Q: What does r²SCAN give for CaRh2Ga3 [Cmcm]?
A: The mean net atomic charge of Ca from Bader analysis is 1.41 e, the mean net atomic charge of Rh from Bader analysis is -0.91 e and the mean net atomic charge of Ga from Bader analysis is 0.14 e.